Computed values

Within PBEsol, CrMn2Co (Fm-3m) (remark: doubtful) is found to have a volume of the conventional unit cell of 178.6 Å³ and a number of atoms in the cell of 16. Within MS1, kesterite-type CZTS is found to have a volume of the unit cell (Z = 2) of 320.9 Å³. Within r²SCAN+U+rVV10, Cl6MnPbRb2 (Fm-3m) is found to have a volume of the unit cell (40 atoms) of 1198 Å³. BeO2Zn (P3m1) was studied in PBE, where its volume of the conventional unit cell equals 38.33 Å³, its number of formula units Z equals 1 and its volume per atom equals 9.582 Å³. Within PBEsol, Co3Zn (P4/mmm) is found to have a cell volume (4 atoms) of 43.88 Å³. Within PBE, Al2As2In3Sb3 (R3m) is found to have a conventional cell volume (hexagonal axes) of 932.7 Å³ and a number of formula units Z of 3. double perovskite Ba2DyO6Sb was studied in r2SCAN, where its cell volume V (40 atoms) equals 600.0 Å³. Within r2SCAN, Mo3Ti4 (Cm) is found to have a unit-cell volume of 226.2 Å³ and a number of atoms in the cell of 14.